Na8SF6 in R-3 / LDA+U (remark: doubtful) / hole effective mass mh* harmonically averaged over directions 7.180 m₀